We ran r2SCAN+rVV10 on tetragonal PtK2At6 (I4/mmm) and found that its total magnetic moment per formula unit is 0.00 μB. We ran DFT (PBEsol) on tetragonal NiMn3N (P-4m2) and found that its total spin moment is 0.00 μB per formula unit.